When Ag2Au8Ge [P4/mmm, no. 123] is calculated with r²SCAN, the energy above the convex hull is 47 meV/atom, the atomization energy per atom is 3.36 eV per atom, the DOS at EF is 0.29 per eV per atom, the unrenormalized Sommerfeld coefficient γ0 is 7.6 mJ/(mol K²), the ρ is 15.65 g cm⁻³ and the formation energy per atom including spin-orbit coupling is 0.005 eV per atom.